Simulation summary

behierite (tantalum orthoborate), T/K = 600; DFT-r2SCAN; lattice thermal conductivity 19 W/(m K); isotopically pure lattice thermal conductivity 19 W/(m K); lattice thermal conductivity in 100 nm grains 11 W/(m K); lattice thermal diffusivity 4.7 mm²/s; isochoric heat capacity 3.98 MJ/(m³ K); heat capacity weighted anharmonic linewidth percent of frequency 1.6
CoAuS2 in P63/mmc, at 300 K; DFT-r2SCAN; lattice thermal conductivity 35 W/(m K); isotopically pure lattice thermal conductivity 36 W/(m K); lattice thermal conductivity in 100 nm grains 17 W/(m K); lattice thermal diffusivity 17 mm²/s; isochoric heat capacity 2.12 MJ/(m³ K); heat capacity weighted anharmonic linewidth percent of frequency 1.9
perovskite calcium ruthenium trioxide, T/K = 600; DFT-r2SCAN (remark: metallic, and in good metals electrons carry most of the heat; the lattice part leaves out scattering by electrons, so may be too high); lattice thermal conductivity 4.3 W/(m K); isotopically pure lattice thermal conductivity 4.3 W/(m K); lattice thermal conductivity in 100 nm grains 3.5 W/(m K); lattice thermal diffusivity 1.2 mm²/s; isochoric heat capacity 3.44 MJ/(m³ K); heat capacity weighted anharmonic linewidth percent of frequency 3.5
Nd3BeCrS7 in P63, at 600 K; DFT-r2SCAN; lattice thermal conductivity (a) 1.0 W/(m K); lattice thermal conductivity (b) 1.0 W/(m K); lattice thermal conductivity (c) 2.0 W/(m K)
hexagonal close-packed titanium, T/K = 600; DFT-r2SCAN (remark: metallic, and in good metals electrons carry most of the heat; by r2SCAN, their part is 16 W/(m K) at 300 K; the lattice part leaves out scattering by electrons, so may be too high); lattice thermal conductivity (a) 7.4 W/(m K); lattice thermal conductivity (b) 7.4 W/(m K); lattice thermal conductivity (c) 8.4 W/(m K)
demicheleite-(I) (bismuth thioiodide), T/K = 300; r²SCAN+rVV10; lattice thermal conductivity 1.2 W/(m K); isotopically pure lattice thermal conductivity 1.2 W/(m K); lattice thermal conductivity in 100 nm grains 1.0 W/(m K); lattice thermal diffusivity 0.97 mm²/s; isochoric heat capacity 1.28 MJ/(m³ K); heat capacity weighted anharmonic linewidth percent of frequency 2.0
tetragonal Hg₂SiTe₄ in I4̄, tetragonal, T/K = 300; r²SCAN+rVV10; lattice thermal conductivity (a) 1.3 W/(m K); lattice thermal conductivity (b) 1.3 W/(m K); lattice thermal conductivity (c) 0.88 W/(m K)
CoSnF6 in R-3, at 600 K; r²SCAN+U; lattice thermal conductivity 2.7 W/(m K); isotopically pure lattice thermal conductivity 2.7 W/(m K); lattice thermal conductivity in 100 nm grains 2.4 W/(m K); lattice thermal diffusivity 0.92 mm²/s; isochoric heat capacity 2.93 MJ/(m³ K); heat capacity weighted anharmonic linewidth percent of frequency 7.3
orthorhombic CsCuLa₂Se₄ in Cmcm, orthorhombic, T/K = 300; r²SCAN+rVV10; lattice thermal conductivity (a) 2.6 W/(m K); lattice thermal conductivity (b) 1.5 W/(m K); lattice thermal conductivity (c) 1.7 W/(m K)
rhombohedral HoRbSe₂ in R3̄m, rhombohedral, T/K = 600; r²SCAN+rVV10; lattice thermal conductivity (a) 1.9 W/(m K); lattice thermal conductivity (b) 1.9 W/(m K); lattice thermal conductivity (c) 1.1 W/(m K)
orthorhombic MnRb₂Te₂ in Ibam, orthorhombic, T/K = 300; r²SCAN+rVV10; lattice thermal conductivity 0.85 W/(m K); isotopically pure lattice thermal conductivity 0.86 W/(m K); lattice thermal conductivity in 100 nm grains 0.68 W/(m K); lattice thermal diffusivity 0.81 mm²/s; isochoric heat capacity 1.05 MJ/(m³ K); heat capacity weighted anharmonic linewidth percent of frequency 2.8
pabstite (BaO₉Si₃Sn), T/K = 300; DFT-r2SCAN; lattice thermal conductivity (a) 2.9 W/(m K); lattice thermal conductivity (b) 2.9 W/(m K); lattice thermal conductivity (c) 4.5 W/(m K)
orthorhombic Ca₂O₄Ti in Fddd, orthorhombic, T/K = 600; DFT-r2SCAN; lattice thermal conductivity 2.9 W/(m K); isotopically pure lattice thermal conductivity 2.9 W/(m K); lattice thermal conductivity in 100 nm grains 2.5 W/(m K); lattice thermal diffusivity 1.1 mm²/s; isochoric heat capacity 2.68 MJ/(m³ K); heat capacity weighted anharmonic linewidth percent of frequency 6.0
trigonal ordered Mg₀.₈Cd₀.₂S in P3m1, trigonal, T/K = 300; DFT-r2SCAN; lattice thermal conductivity 13 W/(m K); isotopically pure lattice thermal conductivity 14 W/(m K); lattice thermal conductivity in 100 nm grains 8.3 W/(m K); lattice thermal diffusivity 8.2 mm²/s; isochoric heat capacity 1.58 MJ/(m³ K); heat capacity weighted anharmonic linewidth percent of frequency 0.86
monoclinic CoSSn in P2₁/c, monoclinic, T/K = 600; DFT-r2SCAN; lattice thermal conductivity 5.8 W/(m K); isotopically pure lattice thermal conductivity 5.8 W/(m K); lattice thermal conductivity in 100 nm grains 3.3 W/(m K); lattice thermal diffusivity 2.4 mm²/s; isochoric heat capacity 2.44 MJ/(m³ K); heat capacity weighted anharmonic linewidth percent of frequency 1.8
monoclinic AgGeO₅Sb in C2/c, monoclinic, T/K = 600; DFT-r2SCAN; lattice thermal conductivity 1.6 W/(m K); isotopically pure lattice thermal conductivity 1.6 W/(m K); lattice thermal conductivity in 100 nm grains 1.5 W/(m K); lattice thermal diffusivity 0.54 mm²/s; isochoric heat capacity 2.99 MJ/(m³ K); heat capacity weighted anharmonic linewidth percent of frequency 6.5
orthorhombic Cs₂Pd₃Se₄ in Fmmm, orthorhombic, T/K = 300; r²SCAN+rVV10; lattice thermal conductivity (a) 2.7 W/(m K); lattice thermal conductivity (b) 2.6 W/(m K); lattice thermal conductivity (c) 0.53 W/(m K)
alpha-dimagnesium tricarbide, T/K = 300; DFT-r2SCAN; lattice thermal conductivity (a) 33 W/(m K); lattice thermal conductivity (b) 24 W/(m K); lattice thermal conductivity (c) 31 W/(m K)
trigonal CCa₂F₂N₂ in P3̄m1, trigonal, T/K = 300; DFT-r2SCAN; lattice thermal conductivity 7.2 W/(m K); isotopically pure lattice thermal conductivity 7.3 W/(m K); lattice thermal conductivity in 100 nm grains 6.0 W/(m K); lattice thermal diffusivity 3.2 mm²/s; isochoric heat capacity 2.23 MJ/(m³ K); heat capacity weighted anharmonic linewidth percent of frequency 1.9
monoclinic Se₄SnTe in C2/m, monoclinic, T/K = 600; r²SCAN+rVV10; lattice thermal conductivity 1.9 W/(m K); isotopically pure lattice thermal conductivity 1.9 W/(m K); lattice thermal conductivity in 100 nm grains 1.5 W/(m K); lattice thermal diffusivity 1.3 mm²/s; isochoric heat capacity 1.51 MJ/(m³ K); heat capacity weighted anharmonic linewidth percent of frequency 6.5
Na4P3 in Cmcm, at 300 K; DFT-r2SCAN (remark: metallic, and in good metals electrons carry most of the heat; the lattice part leaves out scattering by electrons, so may be too high); lattice thermal conductivity 1.4 W/(m K); isotopically pure lattice thermal conductivity 1.4 W/(m K); lattice thermal conductivity in 100 nm grains 1.3 W/(m K); lattice thermal diffusivity 0.81 mm²/s; isochoric heat capacity 1.77 MJ/(m³ K); heat capacity weighted anharmonic linewidth percent of frequency 3.4
monoclinic magnesium wolframate in P2/c, monoclinic, T/K = 300; DFT-r2SCAN; lattice thermal conductivity 6.5 W/(m K); isotopically pure lattice thermal conductivity 6.6 W/(m K); lattice thermal conductivity in 100 nm grains 4.5 W/(m K); lattice thermal diffusivity 2.7 mm²/s; isochoric heat capacity 2.45 MJ/(m³ K); heat capacity weighted anharmonic linewidth percent of frequency 1.9
rhombohedral DyO₆RhSr₃ in R3̄c, rhombohedral, T/K = 300; DFT-r2SCAN; lattice thermal conductivity (a) 4.2 W/(m K); lattice thermal conductivity (b) 4.2 W/(m K); lattice thermal conductivity (c) 7.5 W/(m K)
triclinic Ag₃Cu₃P₂S₈ in P1, triclinic, T/K = 300; DFT-r2SCAN; lattice thermal conductivity 0.60 W/(m K); isotopically pure lattice thermal conductivity 0.60 W/(m K); lattice thermal conductivity in 100 nm grains 0.48 W/(m K); lattice thermal diffusivity 0.31 mm²/s; isochoric heat capacity 1.93 MJ/(m³ K); heat capacity weighted anharmonic linewidth percent of frequency 6.2